Computed values

* Ag2Cl8CsSn [P-1]: r2SCAN+rVV10 computed VBM–CBM gap 0.2 eV
* AsBa6BiSb2 [P21/c]: HSE06 computed VBM–CBM gap 1.2 eV
* Cu2Ti, (10-10)-cut slab, thickness ≈ 7 Å, Ir substituted for the outermost Cu: HSE06 computed VBM–CBM gap 0.0 eV
* BaPdAs [P-6m2], (11-20) surface, 10.8 Å film: PBEsol computed VBM–CBM gap 0.0 eV
* KMnO8S2 [P-1]: HSE06 computed VBM–CBM gap 2.8 eV
* CuHfTi [P4/nmm]: r2SCAN computed VBM–CBM gap 0.0 eV
* CrF6Rb [R-3], (0001)-plane biaxial strain: -3.6%, cell clamped out of plane: HSE06 computed VBM–CBM gap 2.9 eV
* La2Ir3PdGe4 [P-4m2]: r2SCAN computed VBM–CBM gap 0.0 eV